## zinc thioindate (ZnIn2S4) (space group No. 160)
AMSET without the carriers' screening of phonons (r²SCAN's bands fitted to HSE06's, with spin-orbit coupling) results
p-type carrier mobility at 600 K computed with AMSET: 8 cm2/V·s
maximum p-type power factor at 600 K from AMSET: 8.2 μW/(cm K²)
thermoelectric power from AMSET for 10¹⁹ holes/cm³ at 600 K: 439 μV/K
peak p-type ZT at 600 K with an assumed lattice thermal conductivity: 0.40
AMSET hole mobility along the second-best axis at 600 K: 13 cm2/V·s
polar optical phonon scattering rate of holes in the pure crystal at 600 K: 197.4 per ps

## Ba2AuP (space group No. 141)
AMSET without the carriers' screening of phonons (r²SCAN's bands fitted to HSE06's, with spin-orbit coupling) results
p-type carrier mobility at 600 K computed with AMSET: 8 cm2/V·s
maximum p-type power factor at 600 K from AMSET: 10.4 μW/(cm K²)
thermoelectric power from AMSET for 10¹⁹ holes/cm³ at 600 K: 462 μV/K
peak p-type ZT at 600 K with an assumed lattice thermal conductivity: 0.49
AMSET hole mobility along the second-best axis at 600 K: 11 cm2/V·s
polar optical phonon scattering rate of holes in the pure crystal at 600 K: 223.8 per ps

## rhenium ditelluride (ReTe2) (space group No. 2)
AMSET without the carriers' screening of phonons (r²SCAN's bands fitted to HSE06's, with spin-orbit coupling) results
p-type carrier mobility at 600 K computed with AMSET: 41 cm2/V·s
thermoelectric power from AMSET for 10¹⁹ holes/cm³ at 600 K: 444 μV/K
AMSET hole mobility along the second-best axis at 600 K: 38 cm2/V·s
polar optical phonon scattering rate of holes in the pure crystal at 600 K: 33.2 per ps
POP share of the total hole scattering rate at 600 K (pure crystal): 62 %
ratio of the maximum p-type power factor along the best axis to the worst-axis power factor at the same carrier concentration (AMSET, 600 K): 1.9

## Zn2VN3 (space group No. 36)
AMSET without the carriers' screening of phonons (r²SCAN's bands fitted to HSE06's, with spin-orbit coupling) results
p-type carrier mobility at 600 K computed with AMSET: 11 cm2/V·s
maximum p-type power factor at 600 K from AMSET: 9.2 μW/(cm K²)
thermoelectric power from AMSET for 10¹⁹ holes/cm³ at 600 K: 435 μV/K
peak p-type ZT at 600 K with an assumed lattice thermal conductivity: 0.43
AMSET hole mobility along the second-best axis at 600 K: 9 cm2/V·s
polar optical phonon scattering rate of holes in the pure crystal at 600 K: 118.4 per ps

## potassium monosilicide (KSi) (space group No. 142)
AMSET without the carriers' screening of phonons (r²SCAN's bands fitted to HSE06's, with spin-orbit coupling) results
p-type carrier mobility at 600 K computed with AMSET: 2 cm2/V·s
maximum p-type power factor at 600 K from AMSET: 1.2 μW/(cm K²)
thermoelectric power from AMSET for 10¹⁹ holes/cm³ at 600 K: 424 μV/K
peak p-type ZT at 600 K with an assumed lattice thermal conductivity: 0.07
AMSET hole mobility along the second-best axis at 600 K: 2 cm2/V·s
polar optical phonon scattering rate of holes in the pure crystal at 600 K: 427.5 per ps